r2SCAN+rVV10 predicts that Y8Bi7Te9 (space group No. 115) has a cell volume (Z = 1) of 706.8 Å³. PET-OMAD-S (machine-learned potential) gives Tl2Ga2AlN5 (space group No. 160) a cell volume (hexagonal axes, 30 atoms) of 401.1 Å³. r²SCAN gives CoB2 (space group No. 62) a cell volume V of 97.56 Å³, a number of atoms in the cell of 12 and a volume per atom of 8.130 Å³. r²SCAN gives PdCu2Zn (space group No. 123) a unit-cell volume of 51.04 Å³ and a number of formula units Z of 1. PET-OMat-S (machine-learned potential) predicts that HInO2 (space group Pa-3) has a cell volume V of 156.9 Å³ and a number of formula units Z of 4. r²SCAN gives La5RhSi2 (space group No. 62) a volume of the conventional unit cell (32 atoms) of 923.2 Å³. rev-vdW-DF2 gives ZrSe3 (space group No. 63) a unit cell volume of 385.7 Å³, a number of atoms in the cell of 16 and a volume per atom of 24.11 Å³. PET-OMAD-S (machine-learned potential) predicts that Y2Sc2Ge2N (space group No. 139) has a cell volume of 271.7 Å³ and a number of formula units Z of 2. WC predicts that rock salt TiN has a unit cell volume of 74.87 Å³, a number of atoms in the cell of 8 and a volume per atom of 9.359 Å³. r²SCAN predicts that Mn3Al2O8 (space group No. 2) has a unit cell volume (13 atoms) of 123.8 Å³. r²SCAN gives Nb2Ti3Mo4 (space group No. 164) a cell volume V of 147.1 Å³, a number of atoms in the cell of 9 and a volume per atom of 16.35 Å³. r2SCAN+rVV10 predicts that Hg3Cd8CrTe12 (space group No. 1) has a unit cell volume (24 atoms) of 821.5 Å³.